{"formula": "CaAl2B2O7", "sg": "R32", "xc": "DFT-HSE06", "calculated band gap [eV]": 6.51}
{"formula": "Cmcm Pd3S(001) on I4/mmm Sr3Ti2O7(001)", "xc": "r²SCAN+rVV10", "shortest nearest-neighbor distance across the interface [Å]": 2.12, "interface dipole potential [eV]": 2.16}
{"formula": "Bi₂MnCrO₆", "sg": "P1", "xc": "r²SCAN+U", "EFG tensor eigenvalue Vzz for Mn [×10²¹ V/m²]": -3.03, "EFG asymmetry (Mn)": 0.19, "magnitude of the Mn quadrupole coupling constant [MHz]": 24.2, "highest-frequency Mn NQR line [MHz]": 7.20, "EFG tensor eigenvalue Vzz for Cr [×10²¹ V/m²]": -1.12, "EFG asymmetry (Cr)": 0.60}
{"formula": "La3CI5", "sg": "P-1", "xc": "r²SCAN+rVV10", "mean net atomic charge of La from Bader analysis [e]": 1.62, "mean net atomic charge of C from Bader analysis [e]": -1.42, "mean net atomic charge of I from Bader analysis [e]": -0.69}
{"formula": "PdB₂O₄", "sg": "I4̄2d", "case": "B vacancy, 8d site (1.0, 0.25, 0.12)", "xc": "r²SCAN with HSE06 band edges", "number of unpaired electrons in the 0 charge state": 3, "number of unpaired electrons in the -1 charge state": 2, "number of unpaired electrons in the -2 charge state": 1}
{"formula": "HfZrMo₂Ge₂", "sg": "I4mm", "xc": "DFT-PBEsol", "near-Fermi-level density of states (DOS, window half-width ≈ 0.2 eV) [states/eV per atom]": 0.556, "polycrystalline shear modulus in the Voigt-Reuss-Hill approximation [GPa]": 47.27, "Young's modulus (Voigt–Reuss–Hill average) [GPa]": 130.0, "stiffness matrix element C11 [GPa]": 186.7, "stiffness matrix element C12 [GPa]": 175.9, "stiffness matrix element C13 [GPa]": 134.0}
{"formula": "YZr3", "sg": "Cmcm", "xc": "DFT-r2SCAN", "K0 [GPa]": 78}
{"formula": "AgGa₈Al₅", "sg": "I4̄", "xc": "DFT-r2SCAN", "intensity reflection coefficient at 450 nm [%]": 80, "intensity reflection coefficient at 550 nm [%]": 79, "intensity reflection coefficient at 633 nm [%]": 78, "intensity reflection coefficient at 650 nm [%]": 78}